Q: What does DFT (PBEsol) give for RuCo2Si2 in Fmmm?
A: The unit cell volume (20 atoms) is 240.1 Å³.

Q: What does optB86b-vdW give for BaTe2Cl in Cmcm?
A: The unit-cell volume (Z = 4) is 515.2 Å³ and the volume per atom is 32.20 Å³.